Compound; Space group; System; Method; Energy above the competing-phase mixture (RPBE) [meV per atom]
Sc₉Bi₅O₅; P4/n; compare: mixture; RPBE against the same mixture relaxed again; 32
C14H3F4; P-6; compare: mixture; RPBE against the same mixture relaxed again; 51